compound	space group	method	result
CsCl-type lithium auride	Pm-3m	PET-OMat-S (machine-learned potential)	unit cell volume (2 atoms) 30.49 Å³
Ge3Si2C	P3m1	GGA-PBEsol	unit cell volume (12 atoms) 218.0 Å³; volume per atom 18.16 Å³
SrAl2SnO6	R32	rigid-ion Morse (force field)	unit cell volume (hexagonal axes, Z = 3) 315.4 Å³; volume per atom 10.51 Å³
HgZn(SeCN)4	I-4	r2SCAN meta-GGA	unit cell volume 622.7 Å³; number of formula units Z 2